Calculated properties

compound	space group	theory	result
Hf₂InPd₂	P4/mbm	r²SCAN	cell volume (10 atoms) 189.4 Å³
La₂O₄Sr	R3̄m	r2SCAN+rVV10	volume of the unit cell (hexagonal axes, 21 atoms) 349.9 Å³
Mg3CrAl9Si5	P-62m	GGA-PBE	conventional cell volume (18 atoms) 307.4 Å³; volume per atom 17.08 Å³
Ga₂GeLa	P4/mmm	r²SCAN	volume of the unit cell (4 atoms) 87.84 Å³
disodium trisulfide	Cmc2₁	r2SCAN+rVV10	conventional cell volume (Z = 4) 415.6 Å³
HgInY₃Zn	I4/mmm	GGA-PBEsol	unit cell volume 578.7 Å³; number of atoms in the cell 24; volume per atom 24.11 Å³
Ir₅Mn	C2/m	r²SCAN	cell volume V 168.5 Å³; number of formula units Z 2
KS₂Sc	R3̄m	GGA-PBEsol	volume of the unit cell (hexagonal axes) 266.9 Å³; number of formula units Z 3
NNa₉Te₃	Pm3̄m	GGA-PBEsol	unit-cell volume 330.2 Å³; number of formula units Z 1
Hg₄SSe₃	P4̄3m	Stillinger-Weber (force field)	unit cell volume 218.8 Å³; number of formula units Z 1; volume per atom 27.35 Å³
Ba₂LaO₆Ta	P2₁/c	HSE06	conventional cell volume (20 atoms) 321.8 Å³
Ba₁₁Ir₄O₂₄	I4₁/a	r²SCAN	unit cell volume 2519 Å³; number of formula units Z 4